Calculated properties

YPd2Si2 (I4/mmm) by LDA -> volume of the unit cell (10 atoms) 162.7 Å³, volume per atom 16.27 Å³
B1 H1 O4 Zn2 (P21) by r²SCAN -> volume of the conventional unit cell (16 atoms) 188.0 Å³